compound; space group; case; theory; remark; result
ZrIr3B2; P6/mmm; -; r²SCAN; -; "Zr-site V_zz -4.80 ×10²¹ V/m²; asymmetry parameter of the electric field gradient at Zr 0.00; magnitude of C_Q(Zr) 20.4 MHz; highest Zr NQR frequency 6.13 MHz; asymmetry parameter of the electric field gradient at B 0.00"
Pd₁₂P₂H₅; No. 25; -; r²SCAN; -; "shear modulus μ 48 GPa; modulus of elasticity 133 GPa"
ordered Ti₂.₅Hf₀.₅Sb; No. 115; -; PBEsol; -; "density 7.738 g/cc; mean nearest-neighbour distance 2.672 angstrom; a-axis lattice constant 5.213 angstrom; unit cell dimension c 5.222 angstrom; mean distance d_avg of the 14 nearest atoms from the Hf site 3.033 angstrom"
Ba₄SiCl₄; No. 12; cesium at the barium position (Cs_Ba) (next to 4 Cl and 2 Si), substitution level 1/12; mBEEF; doubtful: it includes the strain energy of another functional's geometry; substitution energy E_sub 1.33 eV